Computed values

| Compound | Space group | Theory | Refractive index in the long-wavelength limit | Electronic dielectric constant | Refractive index n (λ = 589 nm) | Double refraction at long wavelengths | Birefringence at 589 nm | Abbe number V_d |
|---|---|---|---|---|---|---|---|---|
| CsLaSe2O8 | P-3 | r2SCAN shifted to the HSE06 gap | 1.61 | 2.60 | 1.63 | 0.030 | 0.031 | 52 |
| Na2ClF | P4/nmm | r2SCAN shifted to the HSE06 gap | 1.49 | 2.21 | 1.50 | 0.006 | 0.006 | 51 |